La2Fe2AlSiC in Cm by r²SCAN => volume 18.3 Å³/atom